First-principles data

Formula, Space group, Method, Remark, Result
Ba1 Ir2 O6 Sn1, "P6_3/m, No. 176", HSE06, -, net moment per formula unit 0.00 μB
Pb2SeI2, R-3m, r2SCAN+rVV10, -, M_tot per f.u. 0.00 μB
I1 Mn1 O2 Sb1, "P2_1/m, No. 11", mTASK, not the ground state, total magnetic moment 5.0 μB/formula unit
Ag1 Sr1, "Pm-3m, No. 221", PBE, -, total magnetic moment 0.00 μB per formula unit
SrRuO3 (monostrontium ruthenate), "I4/mcm, No. 140", RPBE, -, net magnetic moment 1.94 μB/formula unit
Co1 Cu1 Ni2, "P2/m, No. 10", r²SCAN, another spin order may be lower, total magnetic moment per formula unit 3.11 μB
MoTlO4, Cmmm, r²SCAN, another spin order may be lower, M_tot per f.u. 1.00 μB
F1 Sb1 Sr1 Zn1, "P4/nmm, No. 129", r²SCAN, -, total magnetic moment 0.00 μB per formula unit
Ba2CaHg2, I4/mmm, r²SCAN, -, total magnetic moment per formula unit 0.00 μB
2H-CuAlO2, P63/mmc, r2SCAN+U+rVV10, -, net moment 0.00 μB/formula unit
Al6 Au5 O12, "Amm2, No. 38", r²SCAN, -, total spin moment per formula unit 0.00 μB
Cu2 Mg1 Sm2, "P4/mbm, No. 127", r²SCAN, 4f moments left out, magnetic moment per formula unit 0.00 μB
N10 Ti2 W7, "P4/mmm, No. 123", r²SCAN, -, M_tot per f.u. 0.00 μB
Ba1 Ga2 Ir2, "Fddd, No. 70", r²SCAN, -, M_tot 0.00 μB per formula unit
Fe1 Pd2 Zr1, "I4/mmm, No. 139", PBEsol+SOC, another spin order may be lower, net moment per formula unit 2.40 μB
Cr2 Ga1 In1 O6, "Pm, No. 6", rev-vdW-DF2+U, another spin order may be lower, net magnetic moment 6.0 μB per formula unit
Ag1 Co2 Ni1 Rh2, "Amm2, No. 38", BEEF-vdW, another spin order may be lower, total magnetic moment 5.98 μB per formula unit
C1 Ca1 Mg1, "P4/nmm, No. 129", r²SCAN, -, total magnetic moment per formula unit 0.00 μB
K1 La1 O2, "P6_3/mmc, No. 194", r2SCAN+rVV10, -, total magnetic moment per formula unit 0.00 μB
P2 S4 Sc5, "C2/m, No. 12", r²SCAN, -, net moment 0.00 μB/formula unit
Mo1 N4 Rb6, "P6_3mc, No. 186", r2SCAN+rVV10, -, magnetic moment 0.00 μB/formula unit
Pu1 Zn2, "Fd-3m, No. 227", HSE06, other calculations of this phase find no net moment, total magnetic moment 5.77 μB per formula unit
Rb2BaLaF8, I-4m2, r²SCAN, -, magnetic moment 1.00 μB/formula unit
Ce1 Ni2 Si2, "I4/mmm, No. 139", r²SCAN, -, net magnetic moment 0.51 μB/formula unit